DFT results

| Compound | Space group | Theory | Result |
|---|---|---|---|
| orthorhombic RbNaTe3 | Cmc21, orthorhombic | r2SCAN+rVV10 | unit cell volume 711.0 Å³; number of formula units Z 4; volume per atom 35.55 Å³ |
| tetragonal Mg2CdZnO4 | P4/mmm, tetragonal | PW91 | unit cell volume (8 atoms) 88.83 Å³; volume per atom 11.10 Å³ |